Calculated properties

formula & symmetry & functional & remark & total magnetic moment [μB/formula unit] \\
\hline
Fe$_3$GaMg$_2$ & R-3m, No. 166 & PBEsol+SOC & another spin order may be lower & 5.91 \\
Gd15CuO24 & R-3 & r2SCAN & - & 0.00 \\
C$_6$Nb$_4$V$_3$ & R3, No. 146 & r2SCAN & - & 0.00 \\
Be$_2$LiS$_4$Tl & I-4, No. 82 & r2SCAN+rVV10 & - & 0.00 \\
In$_2$N$_3$Y & R3m, No. 160 & r2SCAN & - & 0.00 \\
Cl$_6$CuTe & C2, No. 5 & r2SCAN+rVV10 & - & 0.00 \\
CoFeSi & P6$_3$/mmc, No. 194 & WC & - & 1.99 \\
NaAgGa2Te4 & I-42m & r2SCAN+rVV10 & - & 0.00 \\
Cl$_3$EuIn & Cmcm, No. 63 & r2SCAN+rVV10 & - & 7.0 \\
BiSe$_3$Tb & R3m, No. 160 & r2SCAN+rVV10 & 4f moments left out & 0.00 \\
Mn$_{3}$SiC & R-3m, no. 166 & r2SCAN & - & 0.00 \\
Sb$_2$Sn$_2$Zr$_5$ & Cmcm, No. 63 & r2SCAN & - & 0.00 \\
MgNi$_2$O$_3$ & Immm, No. 71 & PBEsol & not the ground state & 3.62 \\
C$_2$GaV$_5$ & Amm2, No. 38 & r2SCAN & - & 0.00 \\
Cl$_8$NaNpTl$_2$ & P2/m, No. 10 & r2SCAN+rVV10 & - & 2.01 \\
Ag$_2$CuSr$_3$ & Pnma, No. 62 & r2SCAN+rVV10 & - & 0.00 \\
Ge$_3$Lu$_5$ & P6$_3$/mcm, No. 193 & r2SCAN & - & 0.00 \\
CaBe2Ge2-type Co$_2$P$_2$U & - & r2SCAN & the magnetic order is undecided & 0.00 \\
rutile MnF2 & P42/mnm & r2SCAN+U+rVV10 & - & 0.00 \\
CaMnO$_4$Se & P2$_1$/c, No. 14 & r2SCAN+U & - & 0.00 \\
Br$_6$Cs$_2$Ni & Fm-3m, No. 225 & PBE & - & 0.00 \\
AuCo$_2$Hf & P4/mmm, No. 123 & LDA+SOC & - & 0.82 \\
AlFe$_{14}$Si & Cmmm, No. 65 & HSE12 & another spin order may be lower & 38.02 \\
Cu$_2$Se$_3$Si & Cc, No. 9 & r2SCAN+rVV10 & - & 0.00 \\